First-principles data

Compound, Symmetry, System, Method, Remark, Result
Tb2Fe3Al, P63/mmc, (0001) slab, r2SCAN, -, work function 3.0 eV
MnNi2, I41/amd, (1 1 2) slab, r2SCAN, -, surface energy 2.3 J/m2
Fe2O3, Ia-3, -, r2SCAN+U, -, distance to the next valence band of its spin 0.00 eV
BaCa2ZnS4, Cmcm, -, r2SCAN, -, bulk over shear modulus 1.76; longitudinal sound speed 5.23 km/s; transverse sound speed 2.97 km/s; mean sound speed 3.30 km/s; Debye temperature 340 K; minimum lattice thermal conductivity 0.74 W/(m K)
amorphous SiO2–HfO2 dielectric stack incorporating a layer of Ge–Ta–O with cation fractions of 50% Ge and 50% Ta, -, -, r2SCAN, a learned potential made the glass, threshold shift -0.232 V; added thickness 3.03 Å; energy per cation from its crystalline oxide 0.259 eV
Mn15Co4Ga, P4/mmm, -, r2SCAN, -, mean Bader charge (Mn) 0.18 e; mean Bader charge (Co) -0.54 e; mean Bader charge (Ga) -0.51 e
Ga(SO4)F, P-1, "(1 0 0) slab, terminated by half a layer of O, with S, half a layer of O and O beneath", r2SCAN, -, filled surface states above valence top 1.12 eV; tensile surface stress averaged over directions 0.8 N/m
amorphous B78H12Si10 at 2.146 g/cm³, -, -, r2SCAN+rVV10, a learned potential made the glass; this method failed its lab check; its conductivities tend to be low, Allen-Feldman thermal conductivity at 300 K 0.973 W/(m K); thermal diffusivity at 300 K 0.415 mm²/s